Calculations on rhombohedral Hf-Zn-Al compound Hf₃Zn₇Al₂ (R3̄m) with r²SCAN yield an electric field gradient Vzz at Al of -0.35 ×10²¹ V/m², a quadrupole asymmetry parameter for aluminum of 0.00, a magnitude of CQ(Al) of 1.25 MHz and a frequency of the uppermost Al NQR line of 0.376 MHz.

Calculations on monoclinic Y₁₅HfO₂₄ (yttrium hafnium oxide) (C2) with r²SCAN yield an electric field gradient Vzz at Hf of -11.2 ×10²¹ V/m², a quadrupole asymmetry parameter for hafnium of 0.42, a magnitude of CQ(Hf) of 915 MHz and a frequency of the uppermost Hf NQR line of 193 MHz.

Calculations on tetragonal Nd-Co-In compound NdCoIn₅ (P4/mmm) with r²SCAN yield an electric field gradient Vzz at Co of -0.07 ×10²¹ V/m², a quadrupole asymmetry parameter for cobalt of 0.00, a magnitude of CQ(Co) of 0.702 MHz and a frequency of the uppermost Co NQR line of 0.151 MHz.

With r²SCAN, we obtain for monoclinic Ca-Zn-Sn compound Ca₃Zn₂Sn₄ (C2/m) an electric field gradient Vzz at Zn of 1.31 ×10²¹ V/m², a quadrupole asymmetry parameter for zinc of 0.97, a magnitude of CQ(Zn) of 3.86 MHz and a frequency of the uppermost Zn NQR line of 1.03 MHz.

Calculations on triclinic C₁₆H₁₅ClN₂O₆ (P1̄) with r2SCAN+rVV10 yield an electric field gradient Vzz at Cl of 37.3 ×10²¹ V/m², a quadrupole asymmetry parameter for chlorine of 0.24, a magnitude of CQ(Cl) of 73.6 MHz and a frequency of the uppermost Cl NQR line of 37.1 MHz.

Calculations on V3PtC (Imma) with r²SCAN yield an electric field gradient Vzz at C of 0.06 ×10²¹ V/m².

Calculations on hexagonal Fe-Rh-Ir compound Fe₃RhIr₃ (P6₃/m) with r²SCAN yield an electric field gradient Vzz at Fe of -1.65 ×10²¹ V/m², a quadrupole asymmetry parameter for iron of 0.48 and a quadrupole asymmetry parameter for rhodium of 0.00.

Calculations on orthorhombic ZrWSi (zirconium tungsten silicide) (Pnma) with r²SCAN yield an electric field gradient Vzz at Zr of 2.92 ×10²¹ V/m², a quadrupole asymmetry parameter for zirconium of 0.23, a magnitude of CQ(Zr) of 12.4 MHz, a frequency of the uppermost Zr NQR line of 3.69 MHz, an electric field gradient Vzz at W of -18.6 ×10²¹ V/m² and a quadrupole asymmetry parameter for tungsten of 0.77.

With r2SCAN+U, we obtain for Rb2U3NbO12 (C2/m) an electric field gradient Vzz at Rb of -0.62 ×10²¹ V/m², a quadrupole asymmetry parameter for rubidium of 0.52, a magnitude of CQ(Rb) of 1.99 MHz, a frequency of the uppermost Rb NQR line of 1.04 MHz, an electric field gradient Vzz at Nb of -2.58 ×10²¹ V/m² and a quadrupole asymmetry parameter for niobium of 0.02.

Calculations on orthorhombic Y-Ni-Zn compound YNiZn₂ (Cmcm) with r²SCAN yield an electric field gradient Vzz at Y of 6.01 ×10²¹ V/m², a quadrupole asymmetry parameter for yttrium of 0.46, an electric field gradient Vzz at Ni of -2.05 ×10²¹ V/m², a quadrupole asymmetry parameter for nickel of 0.60, a magnitude of CQ(Ni) of 8.04 MHz and a frequency of the uppermost Ni NQR line of 4.25 MHz.

With r²SCAN, we obtain for monoclinic In-Ga-Sn compound In₅Ga₄Sn (Cm) an electric field gradient Vzz at Sn of -11.6 ×10²¹ V/m² and a quadrupole asymmetry parameter for tin of 0.88.

With r²SCAN, we obtain for monoclinic ordered K₀.₇₅Na₀.₂₅Si (P2₁/c) an electric field gradient Vzz at Na of 1.45 ×10²¹ V/m², a quadrupole asymmetry parameter for sodium of 0.72, a magnitude of CQ(Na) of 3.65 MHz and a frequency of the uppermost Na NQR line of 1.97 MHz.

Calculations on hexagonal Fe₃GaGe₂ (iron gallium germanide) (P6/mmm) with r²SCAN yield an electric field gradient Vzz at Fe of -2.87 ×10²¹ V/m², a quadrupole asymmetry parameter for iron of 0.59, an electric field gradient Vzz at Ga of 22.2 ×10²¹ V/m², a quadrupole asymmetry parameter for gallium of 0.00, a magnitude of CQ(Ga) of 91.6 MHz and a frequency of the uppermost Ga NQR line of 45.8 MHz.

With r2SCAN+U, we obtain for monoclinic Sr₂CoTaO₆ (strontium cobalt tantalum oxide) (C2/m) an electric field gradient Vzz at Sr of -0.011 ×10²¹ V/m², a quadrupole asymmetry parameter for strontium of 0.10, a magnitude of CQ(Sr) of 0.084 MHz, a frequency of the uppermost Sr NQR line of 0.014 MHz and an electric field gradient Vzz at Co of 0.00 ×10²¹ V/m².

Calculations on Cs2TlSn2Br7 (I4/mmm) with r2SCAN+rVV10 yield an electric field gradient Vzz at Sn of -0.60 ×10²¹ V/m² and a quadrupole asymmetry parameter for tin of 0.00.

Calculations on tetragonal InAgGeTe₄ (I4̄) with r2SCAN+rVV10 yield an electric field gradient Vzz at Ag of 2.06 ×10²¹ V/m², a quadrupole asymmetry parameter for silver of 0.00, an electric field gradient Vzz at In of 2.87 ×10²¹ V/m², a quadrupole asymmetry parameter for indium of 0.00, a magnitude of CQ(In) of 53.5 MHz and a frequency of the uppermost In NQR line of 8.92 MHz.

With r²SCAN, we obtain for trigonal CrEuPoO₆ (P3̄1c) an electric field gradient Vzz at O of 10.1 ×10²¹ V/m², a quadrupole asymmetry parameter for oxygen of 0.70, a magnitude of CQ(O) of 6.28 MHz and a frequency of the uppermost O NQR line of 1.75 MHz.

Calculations on tetragonal Hf-Nb-In compound HfNbIn₂ (P4/mmm) with r²SCAN yield an electric field gradient Vzz at Hf of 17.9 ×10²¹ V/m², a quadrupole asymmetry parameter for hafnium of 0.00, a magnitude of CQ(Hf) of 1462 MHz, a frequency of the uppermost Hf NQR line of 313 MHz, an electric field gradient Vzz at Nb of 5.48 ×10²¹ V/m² and a quadrupole asymmetry parameter for niobium of 0.00.

Calculations on Y5Zn4In (P4/mmm) with r²SCAN yield an electric field gradient Vzz at In of -7.66 ×10²¹ V/m², a quadrupole asymmetry parameter for indium of 0.00, a magnitude of CQ(In) of 143 MHz and a frequency of the uppermost In NQR line of 23.8 MHz.

Calculations on Fr3CrF6 (Fm-3m) with r2SCAN+U yield an electric field gradient Vzz at Cr of 0.00 ×10²¹ V/m², an electric field gradient Vzz at F of 6.75 ×10²¹ V/m² and a quadrupole asymmetry parameter for fluorine of 0.00.

Calculations on orthorhombic Rh-Pt-Ga compound RhPt₃Ga (Cmcm) with r²SCAN yield an electric field gradient Vzz at Rh of 2.46 ×10²¹ V/m², an electric field gradient Vzz at Ga of -1.35 ×10²¹ V/m², a quadrupole asymmetry parameter for gallium of 0.94, a magnitude of CQ(Ga) of 5.57 MHz and a frequency of the uppermost Ga NQR line of 3.17 MHz.

With r²SCAN, we obtain for SrFe2OS2 (Pmmn) an electric field gradient Vzz at Sr of -5.26 ×10²¹ V/m², a quadrupole asymmetry parameter for strontium of 0.78, a magnitude of CQ(Sr) of 38.8 MHz, a frequency of the uppermost Sr NQR line of 6.14 MHz, an electric field gradient Vzz at Fe of 5.80 ×10²¹ V/m² and a quadrupole asymmetry parameter for iron of 0.59.

Calculations on monoclinic PbSb₄S₇ (P2₁/m) with r2SCAN+rVV10 yield an electric field gradient Vzz at Pb of -9.54 ×10²¹ V/m² and a quadrupole asymmetry parameter for lead of 0.56.

Calculations on monoclinic SrBiO₅N (Cm) with r²SCAN yield an electric field gradient Vzz at Sr of -2.75 ×10²¹ V/m², a quadrupole asymmetry parameter for strontium of 0.91, a magnitude of CQ(Sr) of 20.3 MHz, a frequency of the uppermost Sr NQR line of 3.14 MHz, an electric field gradient Vzz at Bi of -40.8 ×10²¹ V/m² and a quadrupole asymmetry parameter for bismuth of 0.36.